Computed values

Task: estimate the r2SCAN+rVV10 result for amorphous B0.4C0.24N0.36:H (50 at.% H, mass density 2.376 g cm⁻³) (remark: a learned potential made the glass; the glass is under strong stress; this method failed its lab check; its conductivities tend to be low).
Answer: Allen-Feldman thermal conductivity at 300 K 1.50 W/(m K) and thermal diffusivity at 300 K 0.632 mm²/s

Task: estimate the r2SCAN+rVV10 result for amorphous C65B18N17 at 2.546 g/cm³ (remark: a learned potential made the glass; this method failed its lab check; its conductivities tend to be low).
Answer: Allen-Feldman thermal conductivity at 300 K 1.89 W/(m K) and thermal diffusivity at 300 K 0.952 mm²/s

Task: estimate the r2SCAN+rVV10 result for amorphous SiBC (atomic ratio Si:B:C = 77:18:5, mass density 2.479 g cm⁻³) (remark: a learned potential made the glass; this method failed its lab check; its conductivities tend to be low).
Answer: Allen-Feldman thermal conductivity at 300 K 0.754 W/(m K) and thermal diffusivity at 300 K 0.392 mm²/s

Task: estimate the r2SCAN+rVV10 result for amorphous aluminum boron lithium silicon oxide (Al0.78B0.1Li0.07Si0.05O1.455) (remark: a learned potential made the glass; this method failed its lab check; its conductivities tend to be low).
Answer: Allen-Feldman thermal conductivity at 300 K 1.32 W/(m K) and thermal diffusivity at 300 K 0.559 mm²/s